Ag3CuRu2 (Amm2), -1.5% biaxial strain in the (001) plane
functional: PBEsol+DMFT
electronic heat capacity coefficient γ: 43.218 mJ/(mol K²)

Ta3W2Ti (P4/mmm, No. 123)
functional: PBEsol+DMFT
electronic heat capacity coefficient γ: 17.226 mJ/(mol K²)